First-principles data

With MACE-MPA-0 (machine-learned potential), we obtain for SnSi₂O₆ (space group C222) a unit cell volume of 296.8 Å³ and a number of atoms in the cell of 18.
Calculations on Pt3Cu2 (space group R-3m) with PBEsol yield a cell volume V (hexagonal axes, Z = 3) of 206.1 Å³.